{"formula": "I-42d CdSnP2(101) on P42/mnm TiO2(110)", "xc": "r2SCAN+rVV10", "work of separation [J/m²]": 0.58, "shortest distance across [Å]": 2.29, "interface dipole [eV]": -0.41}
{"formula": "In2AlMoO6", "sg": "R3", "xc": "r2SCAN+U", "mean spins with what they induce (Mo) [μB]": 3}
{"formula": "Ag₈GaAl₄", "sg": "Amm2, no. 38", "xc": "r2SCAN meta-GGA", "states at the Fermi level per eV per atom of its element (Ag 4d)": 0.051, "states at the Fermi level per eV per atom of its element (Ga 4s)": 0.097, "states at the Fermi level per eV per atom of its element (Ga 4p)": 0.29, "states at the Fermi level per eV per atom of its element (Al 3p)": 0.38}
{"formula": "Fe₂Co₃Ni₃", "sg": "P-1, no. 2", "case": "Ru dopant on a Fe site (RuFe), 1 of 8 replaced", "xc": "DFT (PBEsol)", "lattice constant a [Å]": 2.458, "lattice constant b [Å]": 4.292, "lattice constant c [Å]": 8.199, "mean distance from the doped site to its 12 nearest neighbours [Å]": 2.497, "change in volume per atom [%]": 0.732}
{"formula": "CsCuBr3", "sg": "I4/mmm", "xc": "DFT (PBEsol)", "bulk modulus [GPa]": 17}
{"formula": "Ni₂ScAsO₆", "sg": "R3, no. 146", "xc": "r2SCAN+U", "hole mass (in the ab plane) [m_e]": 8.4, "hole mass (along c) [m_e]": 5.2}
{"formula": "EuNi₂Ge₂", "sg": "I4/mmm, no. 139", "xc": "r2SCAN meta-GGA", "log moment slope with log volume": -0.03, "hydrostatic bulk modulus [GPa]": 94.8}
{"formula": "RbLi₄Ag₃Cl₁₂", "sg": "Im-3, no. 204", "xc": "HSE06 hybrid DFT", "theoretical gap of one spin [eV]": 2.28}
{"formula": "VOs", "sg": "Pm-3m", "xc": "r2SCAN meta-GGA", "site moments (V) [μB]": 0.82, "site moments (Os) [μB]": -0.15}
{"formula": "Pt3Al", "sg": "Pm-3m", "xc": "r2SCAN meta-GGA", "density [g/cm³]": 17.28, "energy above competing phases [meV/atom]": 17, "cohesive energy [eV/atom]": 5.88, "states at Fermi level [per eV per atom]": 0.69, "measured": "Pt3Al (phase not stated): density = 17.453 g/cm³ (X-ray)"}
{"formula": "ordered Sr₀.₅Ca₀.₅Au₂", "sg": "Immm, no. 71", "xc": "HSE06 hybrid DFT", "theoretical band gap [eV]": 0.0}
{"formula": "C₁₄H₁₂Cl₂F₃NO₅", "sg": "P1, no. 1", "xc": "r2SCAN+rVV10", "energy above hull [meV/atom]": 264, "cohesive energy [eV/atom]": 4.85, "density [g/cm³]": 1.74}